- orthorhombic ZnCu$_2$Pd$_6$ [Fmmm]: HSE calculated band gap 0.00 eV
- tetragonal AgAuLaGe$_2$ [I$\bar{4}$m2], (100) facet, film 4.4 angstroms in thickness: HISS calculated band gap 0.00 eV
- orthorhombic FeBa$_3$O$_5$ [Pnma]: r2SCAN+U calculated band gap 0.31 eV
- botallackite (Cu$_2$O$_3$H$_3$Cl): r2SCAN+U+rVV10 calculated band gap 1.90 eV
- monoclinic TiMnLaSrO$_6$ [Pc]: HSE calculated band gap 2.02 eV
- KTl2Cl3 [Immm]: HSE calculated band gap 3.85 eV
- tetragonal NbYSe$_4$ [I4$_1$/a]: GW (G₀W₀@r2SCAN) calculated band gap 1.29 eV
- monoclinic MnNa$_2$O$_2$ [C2/c]: HSE calculated band gap 2.34 eV
- orthorhombic AlCa$_3$Sb$_3$ [Pnma]: G0W0 with spin-orbit coupling calculated band gap 0.93 eV [observed: band gap 0.65 eV]
- GaIn3P3As [Pm]: B3PW91 calculated band gap 1.33 eV
- monoclinic C$_8$H$_7$N$_3$OS [P2$_1$/c]: HSE calculated band gap 2.82 eV
- monoclinic Sn$_2$PtPdHf$_2$ [Pm]: HSE calculated band gap 0.77 eV
- ScMoSnN [P-6m2]: HSE calculated band gap 0.00 eV
- tetragonal NbCsO$_3$ [P4mm]: HSE calculated band gap 3.05 eV
- Al2GeTe [I-42d]: HSE06+D3 calculated band gap 1.56 eV
- rhombohedral Cr$_2$LiIO$_6$ [R3]: HSE calculated band gap 3.44 eV